Simulation summary

According to HSE06 hybrid DFT, the (110) surface of K3SbSe3 (space group P213) (ending in K over Se and 2 Se, from the bulk band edges) has a surface EA of 0.8 eV.

At the r2SCAN+rVV10 level, NaYTeS (space group R3m) shows a me* (DOS) of 1.5 m₀, a conduction band effective density of states Nc at 300 K of 4.5e+19 cm⁻³, an E_CB2 − E_CB1 of 2.07 eV, a mh of 0.65 m₀, a density of states effective mass of holes of 1.5 m₀ and a NV (300 K) of 4.6e+19 cm⁻³.

According to r2SCAN meta-GGA, Y6AuC3 (space group P21/m) has a DOS at the Fermi level (SOC included) of 0.55 per eV per atom.

According to HSE06 hybrid DFT, a Cu-for-Rh substitution in Sc4Rh2CoZn (space group R-3m) (1-in-8 replacement) has a density of electronic states g(E) within roughly 0.4 eV on either side of the Fermi level of 0.405 states/eV per atom.

According to r2SCAN meta-GGA, CsIrF6 (space group P-1) has a formation energy relative to the convex hull of 0.0 meV per atom, a crystal binding energy relative to isolated atoms of 3.80 eV per atom, a density of 5.15 g/cc and a formation energy E_f calculated with spin–orbit coupling (SOC) of -2.192 eV per atom.

According to HSE06 hybrid DFT, Tl2HgSiF6 (space group C2/m) has a calculated band gap Eg of 3.3 eV.

According to HSE06 hybrid DFT, Ca4Bi2O (space group I4/mmm) has a calculated band gap Eg of 1.4 eV.

According to r2SCAN+rVV10, AgBiSe2 (space group P-3m1) has a dE_g/dP of 11.2 meV/GPa, a calculated volumetric deformation potential of the energy gap of -0.73 eV, a calculated logarithmic volume derivative of the minimum direct bandgap of -0.33 eV and a bulk modulus of 65.2 GPa.

According to DFT (PBEsol), UPdSb2 (space group P4/nmm) ((001) in-plane biaxial strain of +1%) has a density of electronic states g(E) within roughly 0.4 eV on either side of the Fermi level of 1.797 states/eV per atom, a largest atomic spin magnetic moment of 1.821 μ_B, an E(ε) − E(0) of 2.000 meV per atom and an average in-plane normal stress (+ tensile, − compressive) of 1.438 GPa.

According to r2SCAN+rVV10, BL Cr3S4 (remark: this method failed a lab check: work of separation) has a work of separation of 0.370 J/m^2.

According to r2SCAN meta-GGA, ThHfN2 (space group I4_1/amd) has a calculated band gap Eg of 0.0 eV.

According to r2SCAN meta-GGA, Mn4Al13Si4 (space group F-43m) has a vibrational Helmholtz free energy at 50 K of 48 meV per atom, a vibrational Helmholtz free energy at 100 K of 47 meV per atom, a vibrational Helmholtz free energy at 200 K of 36 meV per atom, a vibrational Helmholtz free energy at 298 K of 17 meV per atom, a vibrational Helmholtz free energy at 600 K of -83 meV per atom and a vibrational Helmholtz free energy at 1000 K of -273 meV per atom.